Simulation summary

LaCu2Sn (space group Pmmn); r2SCAN meta-GGA; bandwidth of hyperbolic dispersion 0.00 eV; mean imaginary dielectric constant ε₂ due to interband transitions at wavelengths of 800 to 2500 nm 31